monoclinic AlFe5Si4 in P21
functional: r2SCAN meta-GGA
maximum atomic magnetic moment μ_max: 1.83 μ_B
saturation magnetic polarisation Js: 0.66 T
spin polarization ratio at the Fermi energy (absolute value): 66 %
energy gain of the FM state over the most stable alternative spin configuration: 12 meV per magnetic atom

InAsSe in Pnma
functional: rev-vdW-DF2
volume per atom: 26.8 Å³/atom

tetragonal Cd2PuLaSb2O2 in P4mm
functional: r2SCAN meta-GGA
electric field gradient Vzz at O: -0.39 ×10²¹ V/m²
O-site field-gradient asymmetry parameter: 0.50
magnitude of CQ(O): 0.239 MHz
maximum oxygen nuclear quadrupole resonance (NQR) frequency: 0.069 MHz

tetragonal CuNa2RbO2 in I4/mmm
functional: r2SCAN meta-GGA
effective mass of electrons: 0.71 mₑ

trigonal Pb2Ag5O6 (10-10) in P-31m, outermost layer Ag3O2, subsurface Pb
functional: r2SCAN meta-GGA
electron work function: 5.41 eV

rhombohedral AlInMgO4 in R3m, +3% uniaxial strain parallel to [0001]
functional: AM05
computed min. direct gap: 2.775 eV

tetragonal ZnAuAgGeTe4 in I-4, (1,1) superlattice
functional: r2SCAN meta-GGA
calculated density: 6.554 g/cm³
mean nearest-neighbor separation: 2.668 angstrom
length of lattice vector a: 6.303 angstrom
length of lattice vector c: 12.16 angstrom
average nearest-neighbor distance around Ag (CN = 4): 2.784 angstrom
average nearest-neighbor distance around Au (CN = 4): 2.722 angstrom

monoclinic ZrSmF7 in P21
functional: r2SCAN meta-GGA
remark: signs depend on the cell's orientation
e34: 0.01 C/m²
e36: 0.02 C/m²

tetragonal AlGa5V4 in P4/m
functional: r2SCAN meta-GGA
C11: 219 GPa
C12: 76.4 GPa
C13: 71.6 GPa
C33: 225 GPa
C44: 97.1 GPa
C66: 66.9 GPa

PbCd3S2Te2 in P3m1
functional: r2SCAN meta-GGA
computed min. direct gap: 0.715 eV

Tl2TcCl2F4 in C2/m
functional: r2SCAN meta-GGA
electron effective mass mn* (density of states): 17 mₑ
CB effective density of states at 300 K: 1.8e+21 per cm³
energy of the next same-spin conduction band above the lowest conduction band: 0.01 eV
effective mass of holes: 39 mₑ
hole density-of-states effective mass: 21 mₑ
300 K effective density of valence-band states NV: 2.4e+21 per cm³

rhombohedral VPbF6 in R-3m
functional: GGA-PBEsol
volume per atom: 12.9 Å³/atom

Rh2S2BrCl in Cm
functional: r²SCAN+rVV10 shifted to the HSE06 gap
computed absorption threshold measured from the band-gap energy: 0.29 eV
photon energy at which the direct absorption coefficient reaches 10 μm⁻¹: 2.64 eV
optical absorption coefficient for vertical transitions at a wavelength of 589 nm: 0.56 per μm
ideal solar cell efficiency for a 0.5 μm thick absorber with direct absorption only: 17.9 %

rhombohedral BiFe2LaO6 in R-3
functional: GGA-PBEsol
remark: not the ground state
volume per atom: 14.8 Å³/atom

cubic PdPtFe4 in F-43m, +1% uniaxial strain parallel to [001]
functional: BEEF-vdW
magnetic moment: 1.71 μ_B/atom

monoclinic UBi2Rb2Se6 in C2/m
functional: r²SCAN+rVV10
effective mass of electrons: 24.00 mₑ